r²SCAN+U run on Ce3NbO6Cl3 (P6_3/m) finished: saturation magnetization = 0.12 T, spin polarisation at the Fermi level = 100 %
r²SCAN run on Na6AgCl8 (Fm-3m) finished: saturation magnetization = 0.033 T, spin polarisation at the Fermi level = -100 %
r²SCAN run on Fe3Co (Cmme) finished: saturation magnetization = 2.50 T, spin polarisation at the Fermi level = -57 %; vs lab value: Fe3Co (phase not stated): saturation magnetisation 2.504 T (298 K)
r²SCAN run on MnAuZn6 (P4/mmm) finished: saturation magnetization = 0.36 T, spin polarisation at the Fermi level = -22 %